{"compound": "NaMnB2O5", "space_group": "C2/c, No. 15", "system": "element: Na", "method": "r²SCAN", "E_hull after complete Na extraction [meV/atom]": 87}